Calculated properties

HSE06+D3 gives BiSbS4 (P1, No. 1) (P1-ordered, unlike-pair fraction 60%) (remark: doubtful: the cells may differ in a second way, such as a distortion that only some of them made, so their differences needn't come from the stated change) an energy difference ΔE with respect to the Cm ordered configuration of 0.399 meV per atom.